{"compound": "BeTe", "space_group": "F-43m", "system": "+2.25% shear strain between [110] and [001]", "method": "PBEsol", "calculated band-gap energy [eV]": 1.68, "experiment": "unstrained BeTe (zinc blende, F-43m): band gap 2.8 eV (300 K, indirect, optical reflection)"}
{"compound": "hexagonal SrAgP", "space_group": "P6_3/mmc", "method": "r2SCAN", "high-frequency dielectric constant ε∞": 11.0, "lattice contribution to the static dielectric constant": 10.4, "refractive index n": 3.32, "birefringence magnitude": 0.716, "reflectance R (hν < Eg)": 0.288, "electronic dipole polarizability [Å³ per formula unit]": 12.8}
{"compound": "monoclinic Ba2Ru2Si2C", "space_group": "C2/m", "method": "r2SCAN", "ratio of absorption cross-section to particle volume for a small sphere suspended in water at wavelengths of 400 to 700 nm [μm²/μm³]": 15, "ratio of absorption cross-section to particle volume for a small sphere suspended in water at wavelengths of 700 to 1350 nm [μm²/μm³]": 9.0}
{"compound": "triclinic Tl2Co(H2P2O7)2·2H2O", "space_group": "P-1", "method": "r²SCAN+U shifted to the HSE06 gap", "long-wavelength limit of the optical refractive index n∞": 1.64, "high-frequency dielectric constant ε∞": 2.68, "refractive index at a wavelength of 589 nm": 1.65, "long-wavelength birefringence": 0.034, "Δn at 589 nm": 0.034, "Vd": 53}